Calculated properties

Calculations on Mn3FeBC3 (Pm) with DFT-r2SCAN (remark: doubtful: the cell and its end members may not have kept one structure) yield an energy of mixing from Mn3FeB4 and Mn3FeC4 in the Pm structure of -38.02 meV/atom.